Calculated properties

compound  space group  theory  result
Y3GaO6  Cmc21, No. 36  DFT-r2SCAN  modulus of rigidity 68 GPa; Young's modulus of elasticity 178 GPa
Zr4VFe6Al  P-3m1  DFT-PBEsol  modulus of rigidity 73 GPa; Young's modulus of elasticity 191 GPa
Li3Zn2Be8B3O16  P-4  DFT-r2SCAN  modulus of rigidity 119 GPa; Young's modulus of elasticity 298 GPa
Rh5ZnGa4  P4/mmm, No. 123  DFT-r2SCAN  modulus of rigidity 90.8 GPa; Young's modulus of elasticity 238 GPa; transverse contraction ratio 0.31; ρ 10.6 g/cm^3; hydrostatic bulk modulus 209 GPa; AU 0.00
inverse perovskite Yb3SnO  -  DFT-r2SCAN  modulus of rigidity 52.5 GPa; Young's modulus of elasticity 126 GPa; transverse contraction ratio 0.20; ρ 10.1 g/cm^3; hydrostatic bulk modulus 69.9 GPa; AU 0.01
PbRh2O4  P21/m, No. 11  DFT-r2SCAN  modulus of rigidity 36 GPa; Young's modulus of elasticity 99 GPa
Cs3Rb(SeO3)2  P-3m1  r2SCAN+rVV10  modulus of rigidity 10 GPa; Young's modulus of elasticity 27 GPa
RbSmS2  R-3m, No. 166  r2SCAN+rVV10  modulus of rigidity 28.7 GPa; Young's modulus of elasticity 71.5 GPa; transverse contraction ratio 0.25; ρ 4.42 g/cm^3; hydrostatic bulk modulus 46.6 GPa; AU 0.61